Task: estimate the r2SCAN+rVV10 result for C12H12CoN10O2 [Aea2].
Answer: average Co Bader charge 1.41 e, average C Bader charge 0.34 e, average O Bader charge -1.26 e, average N Bader charge -0.63 e and average H Bader charge 0.27 e

Q: What does r²SCAN give for FeVO4 [Cmcm]?
A: The ρ_calc is 3.99 g/cm^3, the signed distance to the hull of all other phases (positive above) is 12 meV/atom and the atomization energy per atom is 5.60 eV per atom.
In the lab, FeVO4 (P-1) shows a density of 3.68 g/cm³.